[PBEsol+DMFT] VW₂Zr (space group #123), at the lattice parameters of NbVW₂: electronic specific-heat coefficient γ = 11.708 mJ/(mol K²)
[r²SCAN, harmonic] Sc3InN2 (space group P63/mmc), element: In, at: M: band-edge frequency ratio f_upper/f_lower of the first phononic bandgap calculated with r2SCAN (1 if no gap exists) = 1.14, zero-point energy (r2SCAN) = 56.4 meV atom⁻¹, r2SCAN phonon entropy S_ph(298 K) = 129.6 J/(mol K), softest M-point phonon frequency from the r2SCAN meta-GGA (imaginary given as negative) = 70 1/cm, mean vibration frequency of indium atoms with the r²SCAN meta-GGA = 101 1/cm, In-sublattice mean force constant at the r2SCAN level = 76 N/m
[r2SCAN] B₂MnNb (space group #62): convex hull distance ΔE_hull = 88 meV atom⁻¹, cohesive energy (E_coh) = 6.08 eV atom⁻¹, electronic DOS g(E_F) = 0.35 per eV per atom, band value of the electronic specific heat coefficient = 3.32 mJ/(mol K²), ρ_calc = 7.13 g cm⁻³
[r2SCAN] InN: phonon contribution to the entropy (T = 50 K) = 4.0 J/(mol K), phonon contribution to the entropy (T = 100 K) = 13.8 J/(mol K), phonon contribution to the entropy (T = 200 K) = 30.8 J/(mol K), phonon contribution to the entropy (T = 298 K) = 44.8 J/(mol K), phonon contribution to the entropy (T = 600 K) = 75.2 J/(mol K), phonon contribution to the entropy (T = 1000 K) = 99.6 J/(mol K); vs measured: standard entropy = 10.4 cal/(mol K) (298.15 K)
[r²SCAN+rVV10] AgBiSn₂ (space group #123): convex hull distance ΔE_hull = 177 meV atom⁻¹, cohesive energy (E_coh) = 2.98 eV atom⁻¹, electronic DOS g(E_F) = 0.53 per eV per atom, band value of the electronic specific heat coefficient = 5.00 mJ/(mol K²), ρ_calc = 9.10 g cm⁻³, ΔE_f with SOC = 0.177 eV atom⁻¹
[PBEsol+DMFT] SnTe₄V (space group #187): electronic specific-heat coefficient γ = 28.686 mJ/(mol K²)
[PBEsol+DMFT] Cr₂Rh₃ (space group #139), +2.25% [110]/[001] shear strain: electronic specific-heat coefficient γ = 16.325 mJ/(mol K²)
[r²SCAN+rVV10] Ba₄P₄Si (space group #218): heat capacity at 50 K and constant volume = 83.7 J/(mol K), heat capacity at 100 K and constant volume = 146.7 J/(mol K), heat capacity at 200 K and constant volume = 194.4 J/(mol K), heat capacity at 298 K and constant volume = 208.8 J/(mol K), heat capacity at 600 K and constant volume = 220.5 J/(mol K), heat capacity at 1000 K and constant volume = 223.2 J/(mol K)
[r2SCAN] Ir2P (space group Fm-3m): phonon contribution to the entropy (T = 50 K) = 9.3 J/(mol K), phonon contribution to the entropy (T = 100 K) = 29.7 J/(mol K), phonon contribution to the entropy (T = 200 K) = 65.7 J/(mol K), phonon contribution to the entropy (T = 298 K) = 91.5 J/(mol K), phonon contribution to the entropy (T = 600 K) = 141.0 J/(mol K), phonon contribution to the entropy (T = 1000 K) = 178.5 J/(mol K)
[r2SCAN] Ge₄Ta₃Zr₂ (space group #14): convex hull distance ΔE_hull = 0.0 meV atom⁻¹, cohesive energy (E_coh) = 6.32 eV atom⁻¹, electronic DOS g(E_F) = 0.33 per eV per atom, band value of the electronic specific heat coefficient = 7.02 mJ/(mol K²), ρ_calc = 10.77 g cm⁻³, ΔE_f with SOC = -0.680 eV atom⁻¹
[r²SCAN+U] KMnCl₃·2H₂O (space group #2): heat capacity at 50 K and constant volume = 62 J/(mol K), heat capacity at 100 K and constant volume = 120 J/(mol K), heat capacity at 200 K and constant volume = 169 J/(mol K), heat capacity at 298 K and constant volume = 192 J/(mol K), heat capacity at 600 K and constant volume = 220 J/(mol K), heat capacity at 1000 K and constant volume = 236 J/(mol K)
[r²SCAN+rVV10] CaBi2Sb (space group P4/mmm): convex hull distance ΔE_hull = 126 meV atom⁻¹, cohesive energy (E_coh) = 2.95 eV atom⁻¹, electronic DOS g(E_F) = 0.41 per eV per atom, band value of the electronic specific heat coefficient = 3.92 mJ/(mol K²), ρ_calc = 8.24 g cm⁻³, ΔE_f with SOC = -0.411 eV atom⁻¹
[r2SCAN] BaMg₃Pt₂ (space group #12): convex hull distance ΔE_hull = 28 meV atom⁻¹, cohesive energy (E_coh) = 3.81 eV atom⁻¹, electronic DOS g(E_F) = 0.39 per eV per atom, band value of the electronic specific heat coefficient = 5.52 mJ/(mol K²), ρ_calc = 7.31 g cm⁻³, ΔE_f with SOC = -0.685 eV atom⁻¹
[r2SCAN] B₂Nb₃Ru₅ (space group #127): convex hull distance ΔE_hull = 0.0 meV atom⁻¹, cohesive energy (E_coh) = 6.83 eV atom⁻¹, electronic DOS g(E_F) = 0.20 per eV per atom, band value of the electronic specific heat coefficient = 4.7 mJ/(mol K²), ρ_calc = 10.08 g cm⁻³
[PBEsol+DMFT] Cu₃Ni₂Pt (space group #8): electronic specific-heat coefficient γ = 19.536 mJ/(mol K²)
[r2SCAN] Au₃Ca₂Ga (space group #69): convex hull distance ΔE_hull = 26 meV atom⁻¹, cohesive energy (E_coh) = 3.62 eV atom⁻¹, electronic DOS g(E_F) = 0.46 per eV per atom, band value of the electronic specific heat coefficient = 6.54 mJ/(mol K²), ρ_calc = 9.27 g cm⁻³, ΔE_f with SOC = -0.754 eV atom⁻¹
[r2SCAN] P₃Se₄SiY₈ (space group #166): convex hull distance ΔE_hull = 0.0 meV atom⁻¹, cohesive energy (E_coh) = 5.54 eV atom⁻¹, electronic DOS g(E_F) = 0.31 per eV per atom, band value of the electronic specific heat coefficient = 11.7 mJ/(mol K²), ρ_calc = 5.01 g cm⁻³
[r2SCAN] Ag₄In₉Y₁₁ (space group #65): convex hull distance ΔE_hull = 7 meV atom⁻¹, cohesive energy (E_coh) = 3.81 eV atom⁻¹, electronic DOS g(E_F) = 0.59 per eV per atom, band value of the electronic specific heat coefficient = 33.4 mJ/(mol K²), ρ_calc = 6.68 g cm⁻³
[PBEsol+DMFT] La₂LiMgRu₂Si₄ (space group #21), (001) biaxial strain, ε = +1.5%: electronic specific-heat coefficient γ = 18.51 mJ/(mol K²)
[r2SCAN] orthorhombic Mo₉Se₁₁: convex hull distance ΔE_hull = 60 meV atom⁻¹, cohesive energy (E_coh) = 4.48 eV atom⁻¹, electronic DOS g(E_F) = 0.55 per eV per atom, band value of the electronic specific heat coefficient = 26.0 mJ/(mol K²), ρ_calc = 6.45 g cm⁻³
[r2SCAN] SrIrPd2Al4 (space group R-3m): convex hull distance ΔE_hull = 77 meV atom⁻¹, cohesive energy (E_coh) = 4.69 eV atom⁻¹, electronic DOS g(E_F) = 0.46 per eV per atom, band value of the electronic specific heat coefficient = 8.64 mJ/(mol K²), ρ_calc = 6.65 g cm⁻³, ΔE_f with SOC = -0.742 eV atom⁻¹
[r2SCAN] YSc2ZnC (space group P4/mmm): convex hull distance ΔE_hull = 46 meV atom⁻¹, cohesive energy (E_coh) = 4.71 eV atom⁻¹, electronic DOS g(E_F) = 0.59 per eV per atom, band value of the electronic specific heat coefficient = 7.00 mJ/(mol K²), ρ_calc = 4.29 g cm⁻³
[r2SCAN] ordered Ta₀.₇₅Nb₀.₂₅Zn₂ (space group #156): convex hull distance ΔE_hull = 1 meV atom⁻¹, cohesive energy (E_coh) = 3.68 eV atom⁻¹, electronic DOS g(E_F) = 0.32 per eV per atom, band value of the electronic specific heat coefficient = 2.28 mJ/(mol K²), ρ_calc = 10.99 g cm⁻³, ΔE_f with SOC = -0.175 eV atom⁻¹
[r2SCAN] AsSc₄Se₂Si (space group #10): convex hull distance ΔE_hull = 8 meV atom⁻¹, cohesive energy (E_coh) = 5.15 eV atom⁻¹, electronic DOS g(E_F) = 0.25 per eV per atom, band value of the electronic specific heat coefficient = 4.72 mJ/(mol K²), ρ_calc = 4.45 g cm⁻³